First-principles data

r2SCAN+rVV10 run on TiBa2S4 (space group Pnma) finished: work of adhesion to Ag(111) (r2SCAN+rVV10) = 0.65 J m-2